Computed values

Q: What does r2SCAN+U+rVV10 give for tetragonal Tl₂NiCl₅ (space group P4/mmm)?
A: The θCW is -304 K.

Task: estimate the r2SCAN result for NiMn3Cr8S16 (space group R3m).
Answer: absolute difference between majority- and minority-spin VBM energies 0.42 eV and energy separation between the spin-up and spin-down conduction band minima 0.78 eV

Task: estimate the optB88-vdW result for Y6Si3Te2S (space group C2/m).
Answer: DOS near EF (about ±0.4 eV) 0.313 states/eV per atom

Task: estimate the r2SCAN result for tetragonal K₄ThMo₄O₁₆ (space group I4₁/a).
Answer: r2SCAN-calculated gap in the absence of spin-orbit effects 4.49 eV

Q: What does mBEEF give for Mg3AuAg2 (space group P4/mmm) (remark: doubtful: it includes the strain energy of another functional's geometry)?
A: The E_form is -0.47 eV per atom.

Task: estimate the r2SCAN result for scheelite-type CaMoO₄ (space group I4₁/a) (-1.5% uniaxial deformation along [110]).
Answer: lowest zone-center optical phonon frequency (negative if imaginary) 111.0 cm^-1

Q: What does r2SCAN give for rhombohedral Mg₄NiAg₂ (space group R3̄m)?
A: The dip position in the reflection spectrum is 560 nm and the dip reflectance is 64 %.

Q: What does r2SCAN give for Ni2IrSn4 (space group C2/m)?
A: The elastic stiffness C11 is 211 GPa, the elastic stiffness C12 is 84.0 GPa, the elastic stiffness C13 is 87.3 GPa, the elastic stiffness C22 is 183 GPa, the elastic stiffness C23 is 103 GPa and the elastic stiffness C33 is 178 GPa.